First-principles data

We ran PBE+D3(BJ) on hexagonal indium(II) sulfide in #187 and found that its unit cell volume is 207.6 Å³ and its number of formula units Z is 4.

When orthorhombic InGa2B2As5 in #44 is calculated with DFT (PBEsol), the unit cell volume is 388.9 Å³, the number of atoms in the cell is 20 and the volume per atom is 19.45 Å³.

We ran PET-OMAD-S (machine-learned potential) on orthorhombic SiGe in #51 and found that its unit cell volume is 170.3 Å³, its number of atoms in the cell is 8 and its volume per atom is 21.29 Å³.

We ran PET-OMat-S (machine-learned potential) on hexagonal ScTa3Zr2 in #189 and found that its unit cell volume is 123.6 Å³ and its number of atoms in the cell is 6.

When tetragonal Ce6GdTh in #107 is calculated with r2SCAN meta-GGA, the unit cell volume (Z = 2) is 476.5 Å³.

When rhombohedral SnGeCO in #160 is calculated with DFT (PBE), the unit cell volume (hexagonal axes) is 185.2 Å³ and the number of formula units Z is 3.

When InGa5N6 in Cm is calculated with PBE+D3(BJ) (remark: doubtful: the cell isn't fully relaxed), the unit cell volume is 296.2 Å³, the number of atoms in the cell is 24 and the volume per atom is 12.34 Å³.

When monoclinic SiICl in #12 is calculated with r²SCAN+rVV10, the unit cell volume is 390.4 Å³, the number of atoms in the cell is 12 and the volume per atom is 32.53 Å³.